Simulation summary

Calculations on the (100) surface of Sr2Mn2SnO8 [C2/m] (ending in Sr over 4 O) with r2SCAN+U yield an outer atoms move out from slab middle (Sr) of -0.31 Å.

With hybrid DFT (HSE06), we obtain for the Zn_Si–Zn_Si complex in diamond cubic elemental silicon a binding energy (positive if they attract) (Fermi level at the valence band's top) of 1.67 eV, a binding energy (positive if they attract) (Fermi level at mid-gap) of 1.42 eV, a binding energy (positive if they attract) (Fermi level at the conduction band's bottom) of 0.37 eV and a binding energy (positive if they attract) (between neutral defects) of 1.65 eV.

With DFT (r2SCAN), we obtain for a (001)-oriented ZrNbN surface [P4/nmm, #129] a surface energy of 1.77 J/m2.

With r2SCAN with HSE06 band edges, we obtain for a V_Ge center in cadmium germanium nitride [Pna2_1, #33] (in equilibrium with the phases into which the crystal would decompose) a formation energy with Fermi level at valence band top (charge +2) of 2.52 eV, a formation energy with Fermi level at valence band top (charge 0) of 5.82 eV and a formation energy with Fermi level at valence band top (charge -1) of 8.75 eV.

With DFT (r2SCAN), we obtain for Sr3Cd2Sb4 [C2/m, #12] a magnetic moment of 0.00 μB/atom.

Calculations on V2WSi2 [P4/mbm, #127] with DFT (r2SCAN) yield a states at Fermi level with spin-orbit coupling of 0.70 per eV per atom and a cohesive energy with spin-orbit coupling of 5.63 eV/atom.

Calculations on cobaltous oxide [P6_3mc, #186] with DFT (LDA) (remark: not the ground state) yield a largest spin moment on one atom of 0.779 μB. When CoO (rock salt, Fm-3m) is measured, the ordered moment is 3.8 μB (for Co).

Calculations on Ba2CuIr3O12 [P-1, #2] with r2SCAN+U yield a states at Fermi level with spin-orbit coupling of 0.34 per eV per atom.

Calculations on La2Pd3ZnAl4 [P-4m2, #115] with DFT (r2SCAN) yield a shear modulus of 20.2 GPa, a Young's modulus of 56.8 GPa, a Poisson ratio of 0.40, a density of 6.45 g/cm³, a hydrostatic bulk modulus of 96.7 GPa and a universal anisotropy index of 1.9.

With DFT (r2SCAN), we obtain for Ba4RhAuZn2 [P-6m2] a highest phonon energy of 21 meV.

Calculations on interstitial H in LaZn3As3 [Pnma] (in the growth that favours it most) with r2SCAN with HSE06 band edges yield a formation energy with Fermi level at valence band top (charge +1) of 1.25 eV, a formation energy with Fermi level at valence band top (charge 0) of 1.68 eV and a formation energy with Fermi level at valence band top (charge -1) of 2.13 eV.

Calculations on a C_Bi center in SrMg2Bi2 [P-3m1, #164] with r2SCAN+rVV10 with HSE06 band edges yield a transition level above valence band (0/-1) of 0.02 eV and a transition level below conduction band (0/-1) of 1.10 eV.

With DFT (r2SCAN), we obtain for Mn2VS4 [P-1] an elastic constant (C24) of 4.7 GPa, an elastic constant (C25) of 3.1 GPa, an elastic constant (C26) of -7.4 GPa, an elastic constant (C34) of -5.8 GPa, an elastic constant (C35) of 12.5 GPa and an elastic constant (C36) of -4.4 GPa.

With DFT (LDA), we obtain for Mg3ZnC4N8 [R-3m] a volume of 10.4 Å³/atom.

Calculations on La2MgPd4Sb3 [P-4m2, #115] with DFT (r2SCAN) yield a shear modulus of 28.7 GPa, a Young's modulus of 78.2 GPa, a Poisson ratio of 0.36, a density of 8.12 g/cm³, a hydrostatic bulk modulus of 95.5 GPa and a universal anisotropy index of 0.44.

Calculations on BaZrTe3 [Cmmm, #65] with hybrid DFT (HSE06) yield a lowest optical phonon at the zone centre (negative if imaginary) of -42.60 cm⁻¹.